HSE run on SnGe3Se3Te (Amm2, no. 38) finished: cell volume (16 atoms) = 400.8 Å³
GGA-PBEsol run on MgCd3Se4 (P3m1) finished: volume of the conventional unit cell = 221.1 Å³, number of atoms in the cell = 8
GGA-PBEsol run on WZnAl2 (I-4m2) finished: cell volume V = 115.4 Å³, number of atoms in the cell = 8
SevenNet-l3i5+D3(BJ) (machine-learned potential) run on Sr2OBr2 (Ibam, no. 72) finished: cell volume V = 545.4 Å³, number of formula units Z = 4
HSE06+D3(BJ) run on ZrTiTe4 (C2/m) finished: unit cell volume = 313.8 Å³, number of atoms in the cell = 12
HSE run on Y4Po3Te (Pm-3m, no. 221) finished: unit cell volume = 246.0 Å³, number of formula units Z = 1
r²SCAN run on Mg5Tl2Ga (I4/mcm, no. 140) finished: volume of the unit cell (Z = 4) = 705.6 Å³, volume per atom = 22.05 Å³
r2SCAN+rVV10 run on Bi3O4 (I4/mmm, no. 139) finished: volume of the unit cell (14 atoms) = 243.3 Å³, volume per atom = 17.38 Å³
r²SCAN run on AlB2-type NbB2 (P6/mmm) finished: cell volume V = 27.70 Å³, number of atoms in the cell = 3
GGA-PBE run on Ca2In2O5 (Ima2) finished: unit cell volume = 526.2 Å³, number of atoms in the cell = 36, volume per atom = 14.62 Å³
r2SCAN+rVV10 run on Ag2CdSnSe2S2 (P21, no. 4) finished: unit cell volume = 412.5 Å³, number of atoms in the cell = 16, volume per atom = 25.78 Å³
PBE+D4 run on GaAl2As3 (P3m1, no. 156) finished: unit cell volume (Z = 1) = 137.2 Å³